DFT results

Tl3MnCl7 [P4/mbm, no. 127] was studied in r²SCAN+U+rVV10, where its theoretical least direct gap equals 0.69 eV and its theoretical band gap with spin-orbit coupling equals 0.67 eV.

Ag5MgSbO6 [P-31c, no. 163] was studied in DFT-r2SCAN, where its energy above hull equals 0.0 meV/atom, its cohesive energy equals 3.77 eV/atom, its density equals 7.49 g/cm³ and its formation energy with spin-orbit coupling equals -1.024 eV/atom.

copper aluminate [I41/amd, no. 141] was studied in r²SCAN+U, where its theoretical band gap equals 1.55 eV.

Within DFT-r2SCAN, Ga incorporated on the In sublattice adjacent to Al incorporated on the In sublattice (Ga_In–Al_In) in c-indium(III) oxide is found to have a binding energy (positive if they attract) (Al_In(+1) + Ga_In(0) → Al_In–Ga_In(+1)) of 0.07 eV and a binding energy (positive if they attract) (Al_In(0) + Ga_In(0) → Al_In–Ga_In(0)) of -0.16 eV.

Within DFT-PBEsol, Hg3SbI3 [Pm, no. 6] is found to have a formation energy of -0.32 eV/atom.

Within DFT-r2SCAN, the (111) facet of Na2RuO3 [C2/c, no. 15] (O-terminated, with O beneath) is found to have a filled surface states above valence top of 0.24 eV, an empty surface states below conduction bottom of 0.26 eV and a tensile surface stress averaged over directions of 0.2 N/m.

RbLi5Nb6O12 [P-3, no. 147] was studied in DFT-r2SCAN, where its density equals 5.33 g/cm³, its energy above competing phases equals 65 meV/atom and its cohesive energy equals 5.88 eV/atom.

CaAl4Te7 [Pmn21, no. 31] (temperature: 600 K) was studied in r²SCAN+rVV10, where its lattice thermal conductivity within one 100 nm grain (a) equals 0.49 W/(m K), its lattice thermal conductivity within one 100 nm grain (b) equals 0.72 W/(m K) and its lattice thermal conductivity within one 100 nm grain (c) equals 0.74 W/(m K).

V4O7 [P-1] was studied in revPBE+D3, where its spin moment of V equals 1.25 μB.

Ca2AgSi [Fm-3m, no. 225] was studied in DFT-r2SCAN, where its formation energy equals -0.39 eV/atom.

Within DFT-r2SCAN, CaNiGa3 [Cmcm, no. 63] is found to have a states at the Fermi level per eV per atom of its element (Ca 3d) of 0.23, a states at the Fermi level per eV per atom of its element (Ni 3d) of 0.37, a states at the Fermi level per eV per atom of its element (Ga 4s) of 0.032 and a states at the Fermi level per eV per atom of its element (Ga 4p) of 0.21.

Within DFT-r2SCAN, LaAu2Si2 [I4/mmm, no. 139] is found to have a plasma energy of 4.9 eV, a root mean square Fermi speed of 0.83 ×10⁶ m/s, a states of both spins at Fermi level of 0.26 per eV per atom, an electron phonon coupling lambda of 0.35, a transport electron phonon coupling of 0.37 and a phonon energy below which half of the transport coupling lies of 8.9 meV.

Within DFT-r2SCAN, Sc8Se3S4 [C2/m, no. 12] is found to have a theoretical band gap of 0.00 eV.

MgAl2Se4 [I-42m, no. 121] (+3% equibiaxial strain in (001)) was studied in DFT (LDA), where its energy relative to the unstrained cell equals 10.11 meV/atom and its mean in-plane stress, positive in tension equals 2.205 GPa.

The neutral Pd vacancy (V_Pd) in Pd2ZrIn [Fm-3m, no. 225] (Pd-rich conditions) was studied in DFT-r2SCAN, where its unrelaxed formation energy equals 1.50 eV and its change of net moment equals 0.0 μB.

Within r²SCAN+rVV10, amorphous 39.6In2O3-56.1ZnO-4.3Ga2O3 (mol%) (remark: a learned potential made the glass) is found to have a density of 6.30 g/cm³.

The (110) facet of alpha-lithia (11.3 Å thin film) was studied in SCAN (remark: doubtful: it includes the strain energy of another functional's geometry), where its surface energy equals 1.12 J/m2.

Ba4Mn3PuO12 [C2/m] was studied in r²SCAN+U, where its energy above hull equals 0.0 meV/atom and its density equals 6.83 g/cm³.

Within r²SCAN+rVV10, Ba12Ga3O4 [Im-3, no. 204] is found to have a quadrupole coupling size (Ga) of 9.01 MHz, a highest NQR line (Ga) of 4.65 MHz, a field gradient Vzz (O) of 0.48 ×10²¹ V/m², a field gradient's asymmetry (O) of 0.00, a quadrupole coupling size (O) of 0.297 MHz and a highest NQR line (O) of 0.089 MHz.

hexagonal BN(0001) deposited on cubic BAs(110), fit 3 was studied in r²SCAN+rVV10, where its work of separation equals 0.294 J/m², its shortest distance across equals 3.39 Å and its interface dipole equals -0.261 eV.

Sc6RuRh [I4/mmm] was studied in DFT-r2SCAN, where its site moments (Ru) equals 0.11 μB and its site moments (Rh) equals 0.16 μB.

Within DFT-r2SCAN, ScMgCu4Al2 [P4/mmm, no. 123] is found to have a field gradient Vzz (Sc) of -0.43 ×10²¹ V/m², a field gradient's asymmetry (Sc) of 0.00, a quadrupole coupling size (Sc) of 2.26 MHz, a highest NQR line (Sc) of 0.485 MHz, a field gradient Vzz (Mg) of 0.23 ×10²¹ V/m² and a field gradient's asymmetry (Mg) of 0.00.

Within DFT-r2SCAN, CsPa2F11 [Ibam] is found to have an energy above hull of 24 meV/atom, a cohesive energy of 5.58 eV/atom, a density of 4.05 g/cm³ and a formation energy with spin-orbit coupling of -3.949 eV/atom.

The (10-10) surface of ErIrSn [P-62m] (ending in Er over Ir) was studied in DFT-r2SCAN, where its work function equals 3.67 eV.